K4Ru2OCl10 in I4/mmm was studied in r²SCAN+rVV10, where its rms displacement along one axis at 298 K (K) equals 0.172 Å, its rms displacement along one axis at 298 K (Ru) equals 0.108 Å, its rms displacement along one axis at 298 K (O) equals 0.110 Å and its rms displacement along one axis at 298 K (Cl) equals 0.147 Å.

Within r²SCAN+rVV10, HfTiS4 in P2/m is found to have a rms displacement along one axis at 298 K (Hf) of 0.094 Å, a rms displacement along one axis at 298 K (Ti) of 0.119 Å and a rms displacement along one axis at 298 K (S) of 0.086 Å.

Within r2SCAN, Ba3SrRu2O9 in P-3m1 is found to have a rms displacement along one axis at 298 K (Ba) of 0.092 Å, a rms displacement along one axis at 298 K (Sr) of 0.067 Å, a rms displacement along one axis at 298 K (Ru) of 0.059 Å and a rms displacement along one axis at 298 K (O) of 0.107 Å.

C4H8Li2O8 in P-1 was studied in r²SCAN+rVV10, where its rms displacement along one axis at 298 K (Li) equals 0.138 Å, its rms displacement along one axis at 298 K (H) equals 0.168 Å, its rms displacement along one axis at 298 K (C) equals 0.113 Å and its rms displacement along one axis at 298 K (O) equals 0.135 Å.

Within r2SCAN, CaIn2O4 in Fd-3m is found to have a rms displacement along one axis at 298 K (Ca) of 0.081 Å, a rms displacement along one axis at 298 K (In) of 0.072 Å and a rms displacement along one axis at 298 K (O) of 0.083 Å.